C49 hafnium digermanide | r2SCAN+D3(BJ) | cell volume: 210.2 Å³ | number of atoms in the cell: 12 | volume per atom: 17.52 Å³
tetragonal barium calcium silicide BaCa4Si3 [P4/mmm, tetragonal] | r2SCAN meta-GGA | unit cell volume (8 atoms): 241.5 Å³ | volume per atom: 30.19 Å³
monoclinic LaHTe2 [P2_1/m, monoclinic] | r2SCAN+D3(BJ) | volume of the conventional unit cell (Z = 2): 240.1 Å³ | volume per atom: 30.01 Å³
LiSr2NS [P4/mmm] | r2SCAN meta-GGA | unit cell volume (Z = 1): 103.8 Å³ | volume per atom: 20.77 Å³
orthorhombic strontium yttrium gold sulfide SrYAuS3 [Cmcm, orthorhombic] | MACE-MPA-0+D3(BJ) (machine-learned potential) | conventional cell volume (24 atoms): 527.5 Å³
monoclinic Sc4Ti2Ge3N3 [C2/c, monoclinic] | r2SCAN meta-GGA | conventional cell volume (Z = 4): 692.6 Å³ | volume per atom: 14.43 Å³
tetragonal intermetallic YTi2Ir2 [I4/mmm, tetragonal] | SevenNet-l3i5 (machine-learned potential) (remark: doubtful: it relaxed to a cell whose proportions differ from the given one's by over 8%) | cell volume (10 atoms): 196.3 Å³
trigonal Mg2Sb2Te5 [P-3m1, trigonal] | r2SCAN meta-GGA | unit-cell volume (Z = 1): 278.3 Å³
C2H4S2 [Pna21] | vdW-DF | volume of the unit cell: 489.7 Å³ | number of formula units Z: 4
rhombohedral Cd3Pb2Se4Te [R3m, rhombohedral] | r2SCAN+rVV10 | volume of the conventional unit cell (hexagonal axes): 1002 Å³ | number of atoms in the cell: 30
tetragonal silver aluminum ditelluride [I-42d, tetragonal] | AM05 | unit cell volume: 483.3 Å³ | number of formula units Z: 4
cubic intermetallic MgAg2Cu [Fm-3m, cubic] | MACE-MPA-0 (machine-learned potential) | unit-cell volume (Z = 4): 264.5 Å³
tetragonal calcium telluride CaTe2 [I4/mcm, tetragonal] | r2SCAN-L | volume of the conventional unit cell: 374.9 Å³ | number of atoms in the cell: 12 | volume per atom: 31.24 Å³
monoclinic Ti6C2N3 [C2/m, monoclinic] | r2SCAN meta-GGA | unit cell volume: 234.3 Å³ | number of atoms in the cell: 22 | volume per atom: 10.65 Å³
tetragonal intermetallic Mn2AlIn [P4/mmm, tetragonal] | DFT (PBEsol) | unit-cell volume: 58.39 Å³ | number of formula units Z: 1
monoclinic intermetallic BaAgAlSn2 [C2, monoclinic] | r2SCAN meta-GGA | unit cell volume: 270.6 Å³ | number of formula units Z: 2 | volume per atom: 27.06 Å³